Q: What does r²SCAN+U give for MnAsO₄·H₂O in C2/c (at 300 K)?
A: The intragrain lattice thermal conductivity along a for a grain size of 100 nm is 5.4 W/m-K, the lattice contribution to the thermal conductivity along b within one grain of size 100 nm is 5.4 W/m-K and the c-axis lattice thermal conductivity of a single 100 nm grain is 4.0 W/m-K.

Q: What does r²SCAN+U give for clinopyroxene MnCaGe₂O₆ (at 300 K)?
A: The intragrain lattice thermal conductivity along a for a grain size of 100 nm is 3.2 W/m-K, the lattice contribution to the thermal conductivity along b within one grain of size 100 nm is 2.6 W/m-K and the c-axis lattice thermal conductivity of a single 100 nm grain is 4.8 W/m-K.